1. Sr₄MnTiO₈ in Cmmm: r2SCAN+U maximum phonon frequency 803 cm⁻¹, average phonon frequency 313 cm⁻¹, TD derived from the average phonon frequency 601 K, widest phononic band gap 0 cm⁻¹, ZPE 58.3 meV atom⁻¹, cv at 298 K 0.486 J g⁻¹ K⁻¹